Simulation summary

[r2SCAN] Ag14Pd3Ca2 (R-3m), (01-12)-oriented surface: workfunction = 4.01 eV
[HSE06 with spin–orbit coupling] Ge/Si0.59375Ge0.28125Sn0.125 heterojunction on Si0.125Ge0.875(001): Ev(Ge) - Ev(Si0.59375Ge0.28125Sn0.125) = 0.328 eV, calculated bandgap of Ge = 0.707 eV, calculated bandgap of Si0.59375Ge0.28125Sn0.125 = 0.807 eV
[r2SCAN with spin–orbit coupling] URb2Se2S2 (Immm): valence-band spin splitting = 0.00 meV, valence-band linear Rashba/Dresselhaus spin-splitting coefficient = 0.00 eV Å, conduction-band spin splitting Δc = 0.00 meV, spin-splitting coefficient αCB = 0.00 eV Å
[r2SCAN+rVV10] amorphous Ge34Te45Se21 (remark: a learned potential made the glass): harmonic heat capacity at 500 K = 0.249 J/g·K, harmonic heat capacity at 600 K = 0.250 J/g·K